Crystal, Space group, Method, net magnetization [Bohr magnetons per atom]
calcium magnesium iron hydride CaMgFeH₆, "F4̄3m, no. 216", PBE, 0.00
Pb₃OF₄, "C2, no. 5", PBE, 0.00
CaThAs2, R-3m, HSE06, 0.00
potassium tin selenide K₂SnSe₃, "C2/m, no. 12", r2SCAN, 0.00
K2ZnS2, Ibam, r2SCAN, 0.00
NiMnN, P4/mmm, r2SCAN, 0.00
Si6O11Cl2, Fmm2, PBE, 0.00
La-Cu-Zn compound La₆CuZn, "P4/mmm, no. 123", r2SCAN, 0.00
TiF2, Fm-3m, PBE, 0.67
AgLuTe2, R-3m, HSE06, 0.00
Sr-Co-Sn compound SrCoSn₃, "I4mm, no. 107", r2SCAN, 0.00
orthorhombic lanthanum gallate, -, r2SCAN, 0.00
Si4BC5, I-4, r2SCAN, 0.00
Co₃Pt₂O₆(OH)₄, "P1̄, no. 2", r2SCAN, 0.00
barium magnesium fluoride, "Cmc2₁, no. 36", r2SCAN, 0.00
Na2Te3, Immm, r2SCAN+rVV10, 0.00